First-principles data

[GGA-PBEsol] Au3TlTiS4 [P-43m]: conventional cell volume (Z = 1) = 214.9 Å³, volume per atom = 23.88 Å³
[r2SCAN+rVV10] Rb2Au2ZrSe4 [C222]: conventional cell volume = 514.1 Å³, number of formula units Z = 2
[r²SCAN] hawleyite (CdS): conventional cell volume = 202.4 Å³, number of atoms in the cell = 8, volume per atom = 25.31 Å³
[r²SCAN] Ti7S12 [P-1, #2]: conventional cell volume (Z = 1) = 354.3 Å³
[r²SCAN] RuCu4Au4 [I4/mmm, #139]: conventional cell volume = 263.9 Å³, number of formula units Z = 2, volume per atom = 14.66 Å³
[PET-OMat-S (machine-learned potential)] PuGa [I4/mmm]: conventional cell volume = 348.7 Å³, number of formula units Z = 8
[r2SCAN+rVV10] Cs3(CO3)Cl [Pnma, #62]: conventional cell volume (Z = 4) = 842.6 Å³, volume per atom = 26.33 Å³
[r²SCAN] Mn2AlCr3S8 [R-3m, #166]: conventional cell volume (hexagonal axes, Z = 3) = 776.6 Å³
[r2SCAN+U+rVV10] Sr2FeO3Cl [P4/nmm, #129]: conventional cell volume (Z = 2) = 218.5 Å³
[r²SCAN] SnGe2Se3 [P-3m1, #164]: conventional cell volume = 142.9 Å³, number of atoms in the cell = 6, volume per atom = 23.82 Å³
[r²SCAN] CuInGe2P4 [Pc, #7]: conventional cell volume (16 atoms) = 329.3 Å³
[GGA-PBEsol] C3Si5 [I-42m, #121]: conventional cell volume = 197.9 Å³, number of formula units Z = 2